Task: estimate the PBEsol result for B2 MnRh (remark: doubtful: a reported test of magnetic order or of stability may not show what is said of it).
Answer: total magnetic moment per atom 2.02 μB per atom

Q: What does r2SCAN give for B1 Li1 O3 Sr1 [P21/c]?
A: The main component Vzz of the EFG tensor at Li is 0.08 ×10²¹ V/m², the η of the EFG at Li is 0.17, the magnitude of the Li quadrupole coupling constant is 0.078 MHz, the highest zero-field quadrupole resonance frequency of the Li nuclei is 0.039 MHz, the main component Vzz of the EFG tensor at Sr is 5.63 ×10²¹ V/m² and the η of the EFG at Sr is 0.08.

Task: estimate the r2SCAN result for Al1 Pd5 Zn2 [Pbam].
Answer: 400–700 nm absorption cross section per volume of a sphere in water in the small-particle limit 20 μm²/μm³ and 700–1350 nm absorption cross section per volume of a sphere in water in the small-particle limit 3.5 μm²/μm³

Q: What does LDA give for lonsdaleite Ge (+4.5% equibiaxial strain in (11-20))?
A: The calculated bandgap is 0.00 eV.

Task: estimate the LAK result for ZnGeSb [P-3m1] (remark: doubtful: it includes the strain energy of another functional's geometry).
Answer: ΔHf 0.03 eV atom⁻¹

Task: estimate the r2SCAN result for Li6 Na1 O6 Sb1 [R-3m].
Answer: number of electrons in occupied 5s states per Sb atom 0.7, centre of gravity of the occupied Sb 5s states with respect to the top of the valence band -7.10 eV, number of electrons in occupied 5p states per Sb atom 1.1, centre of gravity of the occupied Sb 5p states with respect to the top of the valence band -3.94 eV, number of electrons in occupied 2p states per O atom 5.3 and centre of gravity of the occupied O 2p states with respect to the top of the valence band -1.67 eV

Q: What does r2SCAN with HSE06 band edges give for antisite Tb on the Cu sublattice in hexagonal CuTb3SiSe7 [No. 173] (under the most favorable growth conditions for the defect) (remark: further charges may be stable)?
A: The defect formation energy at the valence band maximum (q = +2) is -0.32 eV.

Q: What does r2SCAN give for Cu3 Ga1 Pt4 [P4/mmm]?
A: The mean Bader basin volume V_Bader of Pt is 17.3 Å³, the mean Bader basin volume V_Bader of Cu is 9.9 Å³ and the mean Bader basin volume V_Bader of Ga is 9.8 Å³.

Task: estimate the rev-vdW-DF2 result for the Ca_i⁰ defect in Ba5 Ca1 [P4/mmm] (calculated in a cell of 24 atoms).
Answer: N(E) within ~0.4 eV of EF 1.413 states/eV per atom

Task: estimate the r2SCAN result for Er1 In1 Pt1(10-10) surface [P-62m] (Er termination above Pt).
Answer: tensile surface stress τ averaged over in-plane directions 1.1 N/m

Task: estimate the r2SCAN result for PbZrGeO5 [C2/c].
Answer: electron DOS mass mde 2.8 m_0, CB effective density of states at 300 K 1.2e+20 cm^-3, energy separation to the next conduction band 0.57 eV, hole effective mass 1.1 m_0, hole density-of-states effective mass 1.2 m_0 and valence-band effective DOS at 300 K 3.5e+19 cm^-3

Task: estimate the r2SCAN result for Cu2 La1 Si2 [I4/mmm].
Answer: percent a-axis strain at 1% volumetric strain 0.33 and percentage change in lattice constant c for a volume change of 1% 0.33